We ran DFT (r2SCAN) on C2Pr2W in P4_2/mnm and found that its bulk modulus is 133 GPa.
When hole carriers in 2H-MoSe2 is calculated with r2SCAN+SOC (remark: The undoped crystal's own electrons and holes change the coefficient by 10 μV/K or more up to 10¹⁸ per cm³ at 900 K, and the second set's often at heavier doping and lower temperature too. Those values hang on the gap, and on giving electrons and holes the same relaxation time. r2SCAN usually makes a gap too narrow. HSE06 gives these bands a gap of 1.37 eV), the S (300 K, doping 1e+18 cm⁻³) is 479 μV K⁻¹, the S (300 K, doping 1e+19 cm⁻³) is 284 μV K⁻¹, the S (300 K, doping 1e+20 cm⁻³) is 120 μV K⁻¹ and the S (300 K, doping 1e+21 cm⁻³) is 44 μV K⁻¹.